compound & symmetry & case & functional & tensile surface stress averaged over directions [N/m] \\
\hline
TbFe2Si2(103) surface & I4/mmm & top layer Fe, then Si & r2SCAN & 0.5 \\
Ba3Mn2WO9(10-10) surface & P-3m1 & top layer a half layer of O, then BaMnO, 2 O and BaWO & r2SCAN & -0.1 \\
Cr3B2(100) surface & P4/mbm & top layer a half layer of Cr, then B & r2SCAN & 2.2 \\
Heusler YCu2In & Fm-3m & (110) surface, ending in YCu2In over YCu2In & r2SCAN & 1.8 \\
YSc2(001) surface & C2/m & top layer Y, then Sc & r2SCAN & 0.5 \\
Zr3Al2 & P42/mnm & (101) surface, ending in ZrAl over Zr & r2SCAN & 0.7 \\
CaCuSb(0001) surface & P63/mmc & top layer a half layer of Ca, then CuSb & r2SCAN & -0.5 \\
Co2Al5(10-10) surface & P63/mmc & top layer a half layer of Al, then Al & r2SCAN & 2.7 \\
UReC2(001) surface & Pnma & top layer C, then U & r2SCAN & -0.2 \\
Ce2Pt2Cd(201) surface & P4/mbm & top layer a half layer of Cd, then Ce & r2SCAN & 0.7 \\
wurtzite-stannite CZTS(010) surface & - & top layer 2 S, then 2 Cu & r2SCAN & -0.1 \\
skutterudite rhodium triarsenide(100) surface & - & top layer a half layer of As, then As and Rh & r2SCAN & 1.0 \\
Sr2In3Bi3(112) surface & Pmmm & top layer In, then Sr2InBi3 & r2SCAN+rVV10 & 0.4 \\
YAl2Ge2(10-10) surface & P-3m1 & top layer a half layer of Y, then AlGe & r2SCAN & 1.0 \\
Y2Co3Ni(0001) surface & R-3m & top layer a half layer of Ni, then Y & r2SCAN & 2.9 \\
Ag2GeSeS2(110) surface & Cmc21 & top layer GeSeS, then Ag & r2SCAN & 0.2 \\